Calculated properties

As6Ba4BiMg8Sn (space group I-42m) / r2SCAN / density of states within about 0.4 eV of the Fermi level: 0.410 states/eV per atom
Ag2Ga2Y (space group I4/mmm), external pressure of 5 GPa / SCAN+rVV10 / density of states within about 0.2 eV of the Fermi level: 0.477 states/eV per atom
Au3NiZn (space group Cmcm) / r2SCAN / interband ε2 (3 eV): 9.2 / interband ε2 (5 eV): 5.9
C2InZr3 (space group P63/mmc) / r2SCAN / interband ε2 (3 eV): 13 / interband ε2 (5 eV): 9.2